Simulation summary

According to GFN1-xTB (tight binding), cubic Al3GaP4 [P-43m] has a volume of the unit cell of 173.2 Å³ and a number of formula units Z of 1.

According to HSE06, trigonal Al2CoCu3Hf2 [P3m1] has a unit cell volume of 119.4 Å³ and a number of atoms in the cell of 8.

According to r2SCAN, tetragonal AgCuZn2 [P4/mmm] has a cell volume (Z = 1) of 55.88 Å³.

According to PBE, HfZr2N2 [P2/m] has a volume of the conventional unit cell of 144.1 Å³ and a number of atoms in the cell of 10.

According to PBE, HfSiN2O [Cc] has a volume of the unit cell of 307.4 Å³, a number of atoms in the cell of 20 and a volume per atom of 15.37 Å³.

At the MACE-MPA-0 (machine-learned potential) level, tetragonal AsPdSbSrZn [P4/nmm] shows a volume of the conventional unit cell (Z = 2) of 228.5 Å³ and a volume per atom of 22.85 Å³.

According to r2SCAN+U, tetragonal CoFeO6Sr2 [I4/mmm] has a cell volume V (20 atoms) of 228.0 Å³ and a volume per atom of 11.40 Å³.

According to HSE06, tetragonal In2TaTi5 [I4/mmm] has a unit-cell volume of 289.7 Å³ and a number of formula units Z of 2.

At the LDA level, half-Heusler CuMgSb [F-43m] shows a volume of the unit cell of 225.3 Å³ and a number of atoms in the cell of 12.

According to PET-MAD-S 1.6 (machine-learned potential), AlNbO4 [Fd-3m] has a unit cell volume (Z = 8) of 586.0 Å³.

At the r2SCAN level, cubic GdPb3 [Pm-3m] shows a cell volume (4 atoms) of 115.2 Å³.

According to PBEsol, trigonal Hg2SeTe5Zn4 [P3m1] has a unit cell volume (Z = 1) of 348.1 Å³.

At the MACE-MPA-0+D3(BJ) (machine-learned potential) level, trigonal Cd5HgSe4Te2 [P3m1] shows a unit cell volume (Z = 1) of 373.6 Å³.

According to PBEsol, rhombohedral Co6Mo7 [R-3m] has a unit cell volume (hexagonal axes, 39 atoms) of 496.2 Å³.

At the GAM level, tetragonal NiSi [I4_1/amd] shows a unit-cell volume of 85.09 Å³ and a number of formula units Z of 4.

At the r2SCAN+rVV10 level, hexagonal MgTlY [P-62m] shows a unit cell volume (Z = 3) of 225.2 Å³ and a volume per atom of 25.02 Å³.

At the PET-OMat (a learned potential that was trained on PBE), at its own relaxed structure and not DFT's level, tetragonal C2Sr shows a conventional cell volume of 115.4 Å³ and a number of formula units Z of 2.

According to r2SCAN, monoclinic Au2Nb4Ta3 [C2/m] has a unit cell volume (18 atoms) of 320.6 Å³.

At the PET-MAD-S 1.6+D3(BJ) (machine-learned potential) level, tetragonal HgS2Zn [P-4m2] shows a unit-cell volume of 89.03 Å³, a number of formula units Z of 1 and a volume per atom of 22.26 Å³.

According to PBEsol, monoclinic Ge2PbSi [Cm] has a unit cell volume of 622.1 Å³ and a number of atoms in the cell of 24.

At the r2SCAN level, Li7NbO4F4 [Fmm2] shows a cell volume V (Z = 4) of 544.0 Å³ and a volume per atom of 8.500 Å³.

At the r2SCAN level, WC-type ZrSe [P-6m2] shows a unit cell volume (Z = 1) of 40.25 Å³ and a volume per atom of 20.13 Å³.

According to r2SCAN, tetragonal Ir5Ni [P4/mmm] has a volume of the unit cell (Z = 1) of 81.65 Å³ and a volume per atom of 13.61 Å³.

According to PBEsol, La4Pd3Rh [P-1] has a volume of the unit cell (Z = 2) of 384.7 Å³.